First-principles data

AuCrSe4 (P2/m, monoclinic) was studied in DFT (r2SCAN), where its unit cell volume equals 136.1 Å³, its number of atoms in the cell equals 6 and its volume per atom equals 22.69 Å³. bismuth arsenate (BiAsO4) (I41/a, tetragonal) was studied in DFT (r2SCAN), where its unit cell volume (Z = 4) equals 303.2 Å³ and its volume per atom equals 12.63 Å³.